Formula  Space group  System  Theory  Remark  Result  measured
Cd2Si2AsP3  C2  (001) surface, ending in half a plane of As over Cd, from the bulk band edges  r2SCAN  -  CBM depth below vacuum 3.41 eV  -
BaMgF2  R-3m  -  PBEsol  -  formation enthalpy -2.65 eV atom⁻¹  -
alpha-vanadium pentoxide  -  under biaxial strain of +3% in the (100) plane, other dimensions fixed  r2SCAN  -  ε_s 17.5  unstrained V2O5 (Pmmn): static permittivity 14
TiSe2  Fd-3m  -  GFN1-xTB (tight binding)  -  lowest zone-center optical phonon frequency (negative if imaginary) 60.64 cm-1  -
PdPS (palladium phosphide sulfide)  Pbcn  temp. 300 K  r²SCAN+rVV10  -  frequency at 50% cumulative lattice thermal conductivity for 100 nm grains 80 cm-1; frequency at 90% cumulative lattice thermal conductivity for 100 nm grains 156 cm-1  -
diamond cubic silicon  -  (211) slab  r2SCAN  -  surface energy γ 1.66 J m⁻²  Si (Fd-3m): surface energy 1.24 J/m²
AuCu2  Immm  -  PBEsol  -  transverse elastic wave velocity in the polycrystal 1.826 km/s; Debye temperature from elastic constants 258.8 K  -
NiZn8  I4/mmm  -  r2SCAN  -  R at λ = 450 nm 64 %; R at λ = 550 nm 71 %; R at λ = 633 nm 74 %; R at λ = 650 nm 76 %  -
BaWN3  C2/m  electrons  HSE06 with spin–orbit coupling  -  Seebeck coefficient S at T = 900 K and doping concentration 1e+18 cm⁻³ -785 μV/K; Seebeck coefficient S at T = 900 K and doping concentration 1e+19 cm⁻³ -587 μV/K; Seebeck coefficient S at T = 900 K and doping concentration 1e+20 cm⁻³ -388 μV/K; Seebeck coefficient S at T = 900 K and doping concentration 1e+21 cm⁻³ -190 μV/K  -
V6GeAs  Pm-3  -  r2SCAN  -  elastic shear modulus 99.1 GPa; E 256 GPa; ν 0.29; crystallographic density D_x 7.15 g/cm3; bulk modulus (K) 204 GPa; universal anisotropy 0.20  -
GaCl2 (gallium dichloride)  Pnna  -  HSE06+D3  -  formation enthalpy -1.22 eV atom⁻¹  formation enthalpy -168.2 kcal/mol for Ga2Cl4
YSc3O6  P2_1/m  O-site vacancy (V_O), on the 2e position, fractional coordinates 0.47, 0.25, 0.1  r²SCAN with HSE06 band edges  further charges may be stable  300 K emission peak width (FWHM) for capture of a VBM hole by the +1 charge state 0.65 eV  -
K5Np2F12  P-1  -  r²SCAN+U  -  ħω_p 0.24 eV; root-mean-square Fermi velocity 0.28 ×10⁵ m/s; ρ·λ 265 ×10⁻¹⁶ Ω m²; minimum plasma energy ħω_p 0.02 eV; maximum plasma frequency 0.41 eV; ρ × λ (best axis) 90.3 ×10⁻¹⁶ Ω m²  -
SrSc2O4 (strontium scandate)  Cmcm  -  r2SCAN  -  square root of the a-axis mean-square displacement of Sr at 298 K 0.062 Å; r.m.s. amplitude of vibration of strontium parallel to the b axis at 298 K 0.074 Å; rms displacement of Sr along c at 298 K 0.078 Å; square root of the a-axis mean-square displacement of Sc at 298 K 0.069 Å; r.m.s. amplitude of vibration of scandium parallel to the b axis at 298 K 0.063 Å; rms displacement of Sc along c at 298 K 0.064 Å  -
β-gallium oxide  C2/m  C–Mg defect pair (C_O–Mg_Ga)  r2SCAN  -  transition level ε(-1/0) measured from the VBM 2.50 eV; transition level ε(-2/-1) measured from the VBM 2.81 eV  -
BiOBr(001) (P4/nmm)/Si(110) (Fd-3m) interface, lattice match 3  -  -  r²SCAN+rVV10  -  interfacial work of separation 0.193 J m⁻²; shortest distance across the interface 3.44 Å; interface dipole -0.0416 eV  -
Ba2Zn2Sb2O  P6_3/mmc  -  HSE06  -  calculated min. direct gap 1.38 eV; calculated SOC-corrected band gap 0.83 eV; calculated minimum direct band gap with spin-orbit coupling 1.16 eV  -
Ti2AlN(0001) (P6_3/mmc) deposited on HfS2(0001) (P-3m1)  -  -  r²SCAN+rVV10 with HSE06 band edges  this method failed a lab check: a barrier's change between two metals on one substrate  φ_Bn 0.20 eV; φ_Bp 1.64 eV  -
HfVTc  Imma  (103) slab  r2SCAN  -  workfunction 3.93 eV  -
Ba3Ge2B6O16  P-1  (011) slab, terminated by O over O and B, from the bulk band edges  HSE06  -  CBM depth below vacuum 1.29 eV  -
SrLaZn10  Pmmm  -  r2SCAN  -  resistivity–mean free path product along the worst axis 21.9 ×10⁻¹⁶ Ω m²  -
ZrPtNiZn  I-4m2  -  PBEsol  -  lowest zone-center optical phonon frequency (negative if imaginary) 97.77 cm-1  -
TlAuPuSe3  Cmcm  -  r²SCAN+rVV10  -  convex hull distance ΔE_hull 16 meV/atom; atomisation energy per atom 3.96 eV atom⁻¹; crystallographic density D_x 9.30 g/cm3; spin-orbit-corrected formation energy per atom -0.938 eV atom⁻¹  -
Na2In2SeTe3  C2  -  r2SCAN  -  formation enthalpy -0.81 eV atom⁻¹  -